Calculated properties

| formula | symmetry | case | functional | remark | result |
|---|---|---|---|---|---|
| NaNb₂O₄(AsO₄) | P2₁/c | - | DFT (r2SCAN) | - | calculated electronic band gap 3.4 eV |
| Sc3Ti5N8 | R-3m | -2% uniaxial strain along [1-100] | MACE-MPA-0 (machine-learned potential) | - | mean atomic volume 10 A^3/atom |
| BaMgAsF | P4/nmm | - | r2SCAN shifted to the HSE06 gap | - | index of refraction at 589 nm for light polarized perpendicular to the c-axis 2.67; refractive index n in the crystallographic c direction at λ = 589 nm 2.55 |
| GaF3 | R-3c | Si on Ga's site | r2SCAN with HSE06 band edges | further charges may be stable | unpaired-spin count for q = +1 0.00; unpaired-spin count for q = 0 1 |